Within r2SCAN, SrCu₂P₂ in #129 is found to have a formation energy relative to the convex hull of 36 meV per atom, an E_coh per atom of 3.90 eV atom⁻¹, a DOS at the Fermi level of 0.34 per eV per atom, an unrenormalized Sommerfeld coefficient γ_0 of 4.00 mJ/(mol K²) and a mass density of 5.47 g/cm³.

TiNbGe₂Sb₂ in #99 was studied in r2SCAN, where its formation energy relative to the convex hull equals 0.0 meV per atom, its E_coh per atom equals 4.41 eV atom⁻¹, its DOS at the Fermi level equals 0.33 per eV per atom, its unrenormalized Sommerfeld coefficient γ_0 equals 4.62 mJ/(mol K²), its mass density equals 7.73 g/cm³ and its ΔE_f with SOC equals -0.415 eV atom⁻¹.

Ba₂La₃Si₇ in #189 was studied in r2SCAN, where its formation energy relative to the convex hull equals 14 meV per atom, its E_coh per atom equals 4.71 eV atom⁻¹, its DOS at the Fermi level equals 0.52 per eV per atom, its unrenormalized Sommerfeld coefficient γ_0 equals 14.6 mJ/(mol K²) and its mass density equals 4.72 g/cm³.

SrAlSi in #187 was studied in r2SCAN, where its formation energy relative to the convex hull equals 0.0 meV per atom, its E_coh per atom equals 3.82 eV atom⁻¹, its DOS at the Fermi level equals 0.41 per eV per atom, its unrenormalized Sommerfeld coefficient γ_0 equals 2.91 mJ/(mol K²) and its mass density equals 3.17 g/cm³. In experiments on SrAlSi (phase not stated), the Sommerfeld coefficient is 5.4 mJ/(mol K²).

Within r2SCAN, Mg₂Pd₃Cu₃ in #47 is found to have a formation energy relative to the convex hull of 43 meV per atom, an E_coh per atom of 3.80 eV atom⁻¹, a DOS at the Fermi level of 0.21 per eV per atom, an unrenormalized Sommerfeld coefficient γ_0 of 3.92 mJ/(mol K²) and a mass density of 8.32 g/cm³.

Within r2SCAN, Ti₄C₂PSe in #187 is found to have a formation energy relative to the convex hull of 14 meV per atom, an E_coh per atom of 6.15 eV atom⁻¹, a DOS at the Fermi level of 0.39 per eV per atom, an unrenormalized Sommerfeld coefficient γ_0 of 7.28 mJ/(mol K²) and a mass density of 5.20 g/cm³.

Within r2SCAN+rVV10, Hg₂USe₂ in #12 is found to have a formation energy relative to the convex hull of 95 meV per atom, an E_coh per atom of 3.39 eV atom⁻¹, a DOS at the Fermi level of 0.41 per eV per atom, an unrenormalized Sommerfeld coefficient γ_0 of 4.80 mJ/(mol K²), a mass density of 9.37 g/cm³ and a ΔE_f with SOC of -0.797 eV atom⁻¹.

CsKHg₂SbAs in #156 was studied in r2SCAN+rVV10, where its formation energy relative to the convex hull equals 22 meV per atom, its E_coh per atom equals 1.95 eV atom⁻¹, its DOS at the Fermi level equals 0.07 per eV per atom, its unrenormalized Sommerfeld coefficient γ_0 equals 1.02 mJ/(mol K²), its mass density equals 6.27 g/cm³ and its ΔE_f with SOC equals -0.467 eV atom⁻¹.

Within r2SCAN, Sc₄Ga₂O in #139 is found to have a formation energy relative to the convex hull of 41 meV per atom, an E_coh per atom of 4.86 eV atom⁻¹, a DOS at the Fermi level of 0.21 per eV per atom, an unrenormalized Sommerfeld coefficient γ_0 of 3.50 mJ/(mol K²) and a mass density of 4.31 g/cm³.

Mg₁₃Ga₃ in #38 was studied in r2SCAN, where its formation energy relative to the convex hull equals 60 meV per atom, its E_coh per atom equals 1.95 eV atom⁻¹, its DOS at the Fermi level equals 0.35 per eV per atom, its unrenormalized Sommerfeld coefficient γ_0 equals 13.3 mJ/(mol K²) and its mass density equals 2.56 g/cm³.

Within r2SCAN, Ca₃Mg₄In₄ in #71 is found to have a formation energy relative to the convex hull of 19 meV per atom, an E_coh per atom of 2.43 eV atom⁻¹, a DOS at the Fermi level of 0.49 per eV per atom, an unrenormalized Sommerfeld coefficient γ_0 of 12.6 mJ/(mol K²) and a mass density of 3.78 g/cm³.

Y₂FeIn₈ in #123 was studied in r2SCAN, where its formation energy relative to the convex hull equals 22 meV per atom, its E_coh per atom equals 3.28 eV atom⁻¹, its DOS at the Fermi level equals 0.35 per eV per atom, its unrenormalized Sommerfeld coefficient γ_0 equals 9.0 mJ/(mol K²) and its mass density equals 7.42 g/cm³.

Zr₂Ti₂GeSi in #99 was studied in r2SCAN, where its formation energy relative to the convex hull equals 16 meV per atom, its E_coh per atom equals 5.71 eV atom⁻¹, its DOS at the Fermi level equals 0.56 per eV per atom, its unrenormalized Sommerfeld coefficient γ_0 equals 7.86 mJ/(mol K²) and its mass density equals 5.83 g/cm³.

Sc₃HfSi₈ in #25 was studied in r2SCAN, where its formation energy relative to the convex hull equals 48 meV per atom, its E_coh per atom equals 5.18 eV atom⁻¹, its DOS at the Fermi level equals 0.29 per eV per atom, its unrenormalized Sommerfeld coefficient γ_0 equals 8.2 mJ/(mol K²), its mass density equals 4.47 g/cm³ and its ΔE_f with SOC equals -0.529 eV atom⁻¹.

TiNbMo in #156 was studied in r2SCAN, where its formation energy relative to the convex hull equals 18 meV per atom, its E_coh per atom equals 5.66 eV atom⁻¹, its DOS at the Fermi level equals 1.11 per eV per atom, its unrenormalized Sommerfeld coefficient γ_0 equals 7.83 mJ/(mol K²) and its mass density equals 7.85 g/cm³.

Within r2SCAN, MoZn₁₃ in #12 is found to have a formation energy relative to the convex hull of 22 meV per atom, an E_coh per atom of 1.77 eV atom⁻¹, a DOS at the Fermi level of 0.22 per eV per atom, an unrenormalized Sommerfeld coefficient γ_0 of 7.1 mJ/(mol K²) and a mass density of 7.48 g/cm³.